Calculated properties

Ge3Si in P63mc / PET-OMat-S (machine-learned potential) / unit-cell volume 183.0 Å³ / number of formula units Z 2 / volume per atom 22.87 Å³
In4As3P in P-43m / SCAN / unit cell volume (8 atoms) 219.9 Å³
WFe2Pt in I-4m2 / LDA / unit cell volume (8 atoms) 100.1 Å³
Y3Al5Si in P-62m / PBEsol / volume of the conventional unit cell 183.1 Å³ / number of formula units Z 1
In4HgSe3 in P2/c / PBEsol / unit cell volume 401.2 Å³ / number of atoms in the cell 16 / volume per atom 25.07 Å³
LiAu2Sb2 in I4/mmm / PET-OMat-S (machine-learned potential) / conventional cell volume 253.4 Å³ / number of formula units Z 2
ErY3Ti4Si2O18 in P21 / r2SCAN / unit cell volume (Z = 2) 661.4 Å³
HfZr4O10 in I4/m / SevenNet-l3i5 (machine-learned potential) / unit cell volume 338.5 Å³ / number of formula units Z 2